formula, symmetry, system, functional, remark, "ΔE‡_diss(H2O*, r²SCAN) [eV]", r2SCAN E_act for surface dissociation of H2O (gas-phase initial state) [eV], DFT-r2SCAN energy of side-by-side H2O dissociation products [eV], energy of the H2O dissociation transition state with the r2SCAN functional [eV]
Ta3Au2C2, "R-3m, #166", (0001) facet, DFT (r2SCAN), "on the first side of (0001), next to Au", 1.55, 1.28, 0.75, 1.28